First-principles data

According to PET-OMat-S (machine-learned potential), Mn2Pt3Ni3 [Cm, no. 8] (remark: not the ground state) has a min. optical phonon freq. at Γ (imag. as negative) of 49.99 cm⁻¹. According to DFT-PBEsol, BaPdS2O6 [C2/c, no. 15] (using the BaPdSe2O6 cell parameters) has a min. optical phonon freq. at Γ (imag. as negative) of 29.17 cm⁻¹, a mean clamped-ion dielectric constant of 3.572 and a long-wavelength refractive index n_∞ averaged over polarisation directions of 1.890. According to DFT-PBEsol, Hf2RhAu3 [P4mm, no. 99] (-1% uniaxial strain parallel to [110]) has a min. optical phonon freq. at Γ (imag. as negative) of 70.32 cm⁻¹. According to DFT-HSE06, K2CdF6 [Fm-3m, no. 225] has a min. optical phonon freq. at Γ (imag. as negative) of -249.1 cm⁻¹. At the MACE-MPA-0 (machine-learned potential) level, NaLa2TlTe4 [P2/m, no. 10] shows a min. optical phonon freq. at Γ (imag. as negative) of 32.18 cm⁻¹. At the DFT-r2SCAN level, Ca4P2IBr [P2/m, no. 10] shows a min. optical phonon freq. at Γ (imag. as negative) of 56.91 cm⁻¹. According to DFT-PBEsol, Pd5AuBi [P4/mmm, no. 123] has a min. optical phonon freq. at Γ (imag. as negative) of 74.85 cm⁻¹. At the BEEF-vdW level, LiVTe2 [P63/mmc] (+2% biaxial strain in the (0001) plane, other dimensions held) (remark: doubtful: the result may have an error that comes from the set-up or the analysis) shows a min. optical phonon freq. at Γ (imag. as negative) of -124.6 cm⁻¹. According to GFN1-xTB (tight binding), Bi3InSe6 [R3m, no. 160] has a min. optical phonon freq. at Γ (imag. as negative) of 12.60 cm⁻¹. According to DFT-PBEsol, Ta2WCN2 [Amm2, no. 38] has a min. optical phonon freq. at Γ (imag. as negative) of 147.2 cm⁻¹. According to PET-OMat-S (machine-learned potential), BaSr3Pd [I4mm, no. 107] has a min. optical phonon freq. at Γ (imag. as negative) of 43.95 cm⁻¹. According to DFT-r2SCAN, Ga3PAs2 [I-4m2, no. 119] (+1.2% (001) biaxial strain) has a min. optical phonon freq. at Γ (imag. as negative) of 85.04 cm⁻¹, a lattice thermal conductivity (κ_xx + κ_yy + κ_zz)/3 at room temperature of 34.17 W/(m·K), a lattice contribution to the thermal conductivity normal to the c axis at room temperature of 37.47 W/(m·K) and a κ_l,avg (300 K, no isotope scattering) of 34.97 W/(m·K). According to DFT-r2SCAN, Ca4Zn3HgAs4 [P1, no. 1] has a min. optical phonon freq. at Γ (imag. as negative) of 36.57 cm⁻¹. At the DFT-PBEsol level, GaAl2P3 [Imm2, no. 44] (-2% uniaxial strain parallel to [100]) shows a min. optical phonon freq. at Γ (imag. as negative) of 110.5 cm⁻¹, a mean clamped-ion dielectric constant of 9.021, a lattice thermal conductivity (κ_xx + κ_yy + κ_zz)/3 at room temperature of 39.34 W/(m·K), a κ_l,avg (300 K, no isotope scattering) of 40.22 W/(m·K) and a long-wavelength refractive index n_∞ averaged over polarisation directions of 3.004. According to PBEsol0, CsSnCl3 [I4/mcm] (on the lattice of CsSnBr3) has a min. optical phonon freq. at Γ (imag. as negative) of -140.6 cm⁻¹. At the SevenNet-0 (machine-learned potential) level, HgBe4Se2Te3 [R3m] shows a min. optical phonon freq. at Γ (imag. as negative) of 16.57 cm⁻¹. At the BEEF-vdW level, YAuGa [P6_3/mmc, no. 194] shows a min. optical phonon freq. at Γ (imag. as negative) of 32.99 cm⁻¹. According to DFT-r2SCAN, L12 PtNi3 [Pm-3m, no. 221] ((110) biaxial strain, ε_∥ = +2%, ε_⊥ = 0) has a min. optical phonon freq. at Γ (imag. as negative) of 139.4 cm⁻¹. At the DFT-PBEsol level, ScIn2AlN4 [I-4, no. 82] shows a min. optical phonon freq. at Γ (imag. as negative) of 137.1 cm⁻¹, a mean clamped-ion dielectric constant of 6.571 and a long-wavelength refractive index n_∞ averaged over polarisation directions of 2.563. At the DFT-PBEsol level, Ti3CuZn2 [P4mm, no. 99] shows a min. optical phonon freq. at Γ (imag. as negative) of 103.3 cm⁻¹. At the PET-OMat-S+D3(BJ) (machine-learned potential) level, NS [P2_1/c, no. 14] (at 1.5 GPa) (remark: doubtful: a label or description may not fit the structure that was computed) shows a min. optical phonon freq. at Γ (imag. as negative) of 115.5 cm⁻¹. At the DFT-PBEsol level, ZrTaW8 [P-1, no. 2] shows a min. optical phonon freq. at Γ (imag. as negative) of 129.1 cm⁻¹. According to DFT-HSE06, TiNiZnIn [F-43m, no. 216] has a min. optical phonon freq. at Γ (imag. as negative) of 124.7 cm⁻¹. According to MACE-MPA-0 (machine-learned potential), D03 Fe3Ge (+1% (110) biaxial strain) has a min. optical phonon freq. at Γ (imag. as negative) of 184.2 cm⁻¹. At the DFT-HSE06 level, BaMg4Sn2Si [P4/mmm, no. 123] (using the BaMg4Ge2Si cell parameters) shows a min. optical phonon freq. at Γ (imag. as negative) of 55.89 cm⁻¹. At the DFT-HSE06 level, SrPbFeBiO6 [F-43m, no. 216] (using the SrPbFeNbO6 cell parameters) shows a min. optical phonon freq. at Γ (imag. as negative) of -176.8 cm⁻¹. At the DFT-PBEsol level, Cu4TiSe4 [I-42m] shows a min. optical phonon freq. at Γ (imag. as negative) of 67.93 cm⁻¹, a mean clamped-ion dielectric constant of 11.24, a lattice contribution to the thermal conductivity normal to the c axis at room temperature of 4.078 W/(m·K) and a long-wavelength refractive index n_∞ averaged over polarisation directions of 3.353. According to PET-MAD-S 1.6 (machine-learned potential), Pd9AlIn2 [Immm, no. 71] (+0.8% (001) biaxial strain) has a min. optical phonon freq. at Γ (imag. as negative) of 63.67 cm⁻¹. At the r2SCAN+rVV10 level, SnGe3Se3Te [Pm, no. 6] (-2.4% (001) biaxial strain) shows a min. optical phonon freq. at Γ (imag. as negative) of 32.80 cm⁻¹. According to PET-OMat-S (machine-learned potential), SrPtZn2 [R-3m, no. 166] has a min. optical phonon freq. at Γ (imag. as negative) of 47.26 cm⁻¹. At the DFT-PBEsol level, ZrTi2Al2 [P4/mbm] shows a min. optical phonon freq. at Γ (imag. as negative) of 95.62 cm⁻¹. According to DFT-r2SCAN, NbSbO5 [P4/n, no. 85] has a min. optical phonon freq. at Γ (imag. as negative) of 73.14 cm⁻¹.